Computed values

(C4H6O4)(CH4N2S)2 in P-1
functional: HSE06
calculated smallest direct gap: 3.68 eV
calculated fundamental gap including spin–orbit effects: 3.66 eV

CrSnF4 in C2/c
functional: r2SCAN+U
C44: 31.2 GPa
C55: 20.1 GPa
C66: 11.1 GPa
C15: -0.7 GPa
C25: -3.6 GPa
C35: -21.6 GPa

ScNi3C in Pm-3m
functional: r2SCAN
imaginary part of the interband dielectric function at 0.5 eV: 75
imaginary part of the interband dielectric function at 0.75 eV: 26
imaginary part of the interband dielectric function at 1 eV: 17
imaginary part of the interband dielectric function at 1.25 eV: 14
imaginary part of the interband dielectric function at 1.5 eV: 11
imaginary part of the interband dielectric function at 2 eV: 13

CaY5As6 in C2/m
functional: r2SCAN+rVV10
volume per atom: 24.7 Å^3/atom

Ba2ScO3F in I4mm, O-site vacancy (V_O), 4b site (0, 0.5, 0.14), under growth conditions most favorable to the defect
functional: r2SCAN with HSE06 band edges
remark: further charges may be stable
formation energy in the +2 charge state with the Fermi level at the valence band maximum: -5.61 eV
formation energy in the +1 charge state with the Fermi level at the valence band maximum: -2.78 eV
formation energy in the 0 charge state with the Fermi level at the valence band maximum: 1.12 eV

RbCaBrCl2 in P4/mmm
functional: r2SCAN+rVV10
minimum Ca–Cl interatomic distance: 2.66 Å
minimum Ca–Br interatomic distance: 2.83 Å
minimum Rb–Br interatomic distance: 3.76 Å

CdFePa2O8 in I-4
functional: r2SCAN
Bader volume averaged over Cd sites: 14.5 Å^3
Bader volume averaged over Fe sites: 8.3 Å^3
Bader volume averaged over Pa sites: 14.9 Å^3
Bader volume averaged over O sites: 12.6 Å^3

Pt3Ge2 in Cmcm
functional: r2SCAN
pressure derivative of the highest mode frequency: 2.2 cm-1/GPa
Grüneisen parameter γ_i of the highest-wavenumber mode: 1.71
minimum phonon Gruneisen parameter with a low-frequency cutoff of 50 cm-1: 1.6
incompressibility: 181 GPa